First-principles data

Within r²SCAN, NaPdPS4 [I4/mcm, tetragonal] (calculated at 300 K) is found to have a frequency below which heat is carried in 100 nm grains (50%) of 84 cm-1 and a frequency below which heat is carried in 100 nm grains (90%) of 262 cm-1.
perovskite NdCrO3 (calculated at 300 K) was studied in r2SCAN+U, where its frequency below which heat is carried in 100 nm grains (50%) equals 76 cm-1 and its frequency below which heat is carried in 100 nm grains (90%) equals 300 cm-1.